Computed values

At the r2SCAN+U+rVV10 level, SnMoO<sub>2</sub> (space group P2/c) (T = 300 K) shows a frequency below which phonons contribute 50% of κ<sub>L</sub> of 76 cm-1 and a frequency below which phonons contribute 90% of κ<sub>L</sub> of 221 cm-1.